Simulation summary

| Compound | Space group | Functional | Result |
|---|---|---|---|
| AlMnBa$_2$S$_5$ | Cmc2$_1$ | r2SCAN+rVV10 | unit cell volume (Z = 4) 873.7 Å³ |
| Hf$_2$Au$_4$Se$_5$S | Pm | DFT-PBEsol | unit cell volume 287.0 Å³; number of atoms in the cell 12 |
| SnCu$_2$CaO$_4$ | C2/m | DFT-r2SCAN | unit cell volume 227.2 Å³; number of formula units Z 2 |
| Cd4Hg2S5Te | P3m1 | DFT-PBE | unit cell volume (12 atoms) 333.8 Å³ |
| ordered GaP$_{0.2}$Sb$_{0.8}$ | I$\bar{4}$ | PBEsol+D3 | unit cell volume (20 atoms) 530.9 Å³ |
| AlB$_3$N$_4$ | P$\bar{4}$3m | DFT-r2SCAN | unit cell volume 55.76 Å³; number of atoms in the cell 8 |
| body-centered cubic As | - | PBE+D3 | unit cell volume (2 atoms) 37.37 Å³; volume per atom 18.69 Å³ |
| TiGe | Fm$\bar{3}$m | SCAN | unit cell volume 135.2 Å³; number of atoms in the cell 8 |